Simulation summary

| formula | symmetry | method | mean Bader charge (Bi) [e] | mean Bader charge (Fe) [e] | mean Bader charge (O) [e] |
|---|---|---|---|---|---|
| BiFeO3 | R3m | r2SCAN+U | 1.91 | 1.91 | -1.27 |